DFT results

At the r²SCAN level, ZrCo₄Rh₅ (space group P4/m) shows a density of 10.28 g/cm³, an energy above competing phases of 117 meV/atom, a cohesive energy of 5.37 eV/atom and a states at Fermi level of 0.75 per eV per atom.